crystal; space group; functional; result
TlSbO2; Imma; HSE06+D3; "unit cell volume (Z = 4) 308.2 Å³; volume per atom 19.26 Å³"
cubic PdTe2 (palladium ditelluride); Pa-3; r2SCAN+rVV10; "unit cell volume 292.6 Å³; number of atoms in the cell 12"
hexagonal NbB4; P63/mmc; DFT-LDA; "unit cell volume 84.95 Å³; number of atoms in the cell 10; volume per atom 8.495 Å³"
triclinic K2Y2FeO5; P1; r2SCAN+U; "unit cell volume 306.2 Å³; number of atoms in the cell 20"